Computed values

Si2Se2SO (space group C2)
functional: HSE06
remark: doubtful: it includes the strain energy of another functional's geometry
energy of mixing from Si2S3O and Si2Se3O in the C2 structure: 2.280 meV/atom